First-principles data

When rhombohedral InSbTe2 (space group R3m) is calculated with r2SCAN+rVV10, the unit cell volume (hexagonal axes) is 392.4 Å³ and the number of formula units Z is 3. When monoclinic NbOBr2 (space group C2/m) is calculated with r2SCAN+D3(BJ), the unit cell volume is 363.8 Å³ and the number of atoms in the cell is 16. We ran LDA on rhombohedral GaLuO3 (space group R32) and found that its unit cell volume (hexagonal axes) is 341.5 Å³, its number of formula units Z is 6 and its volume per atom is 11.38 Å³. We ran MACE-MPA-0 (machine-learned potential) on trigonal GaSbO4 (space group P3121) and found that its unit cell volume is 289.7 Å³ and its number of atoms in the cell is 18. When Na2PdF3Br (space group Amm2) is calculated with OFR2, the unit cell volume (Z = 2) is 225.2 Å³ and the volume per atom is 16.09 Å³. We ran r2SCAN on tetragonal ordered Ba0.75Ca0.25S (space group I4/mmm) and found that its unit cell volume is 493.7 Å³, its number of atoms in the cell is 16 and its volume per atom is 30.85 Å³. When hexagonal Ni2Ge (space group P-62m) is calculated with r2SCAN, the unit cell volume (9 atoms) is 105.2 Å³. When La3Mn4As3O4 (space group P4/mmm) is calculated with r2SCAN+rVV10, the unit cell volume is 261.1 Å³, the number of formula units Z is 1 and the volume per atom is 18.65 Å³. When triclinic VBSeS3 (space group P-1) is calculated with r2SCAN+rVV10, the unit cell volume is 475.7 Å³ and the number of atoms in the cell is 24. We ran r2SCAN on tetragonal ZnBe3O4 (space group I-42m) and found that its unit cell volume (16 atoms) is 126.8 Å³ and its volume per atom is 7.922 Å³. When LiAgO2 (space group C2/m) is calculated with r2SCAN, the unit cell volume is 86.08 Å³ and the number of formula units Z is 2. When rhombohedral AgMg2O6Cl (space group R3) is calculated with SevenNet-l3i5 (machine-learned potential) (remark: doubtful: it relaxed to a cell whose proportions differ from the given one's by over 8%), the unit cell volume (hexagonal axes, 30 atoms) is 478.9 Å³ and the volume per atom is 15.96 Å³.